DFT results

| Compound | Theory | Unit cell volume [Å³] | Number of formula units Z | Volume per atom [Å³] |
|---|---|---|---|---|
| MgCu2-type Fe2Zr | PBEsol | 333.5 | 8 | 13.90 |